DFT results

| Formula | Symmetry | Functional | Result |
|---|---|---|---|
| BiMn(AsO4)2 | Imm2 | r2SCAN | magnetic moment 0.00 μB per formula unit |
| LiLa3SiS7 | P6_3 | HSE06 | total spin moment 0.00 μB/formula unit |
| Ta2NbOs2 | I4/mmm | r2SCAN | magnetic moment 0.00 μB/formula unit |
| MnFeSi | P-62m | r2SCAN | net magnetic moment 4.97 μB per formula unit |